{"formula": "Ca5OSe4", "sg": "I-4m2", "xc": "MACE-MPA-0+D3(BJ) (machine-learned potential)", "cell volume per atom [A^3/atom]": 29.3}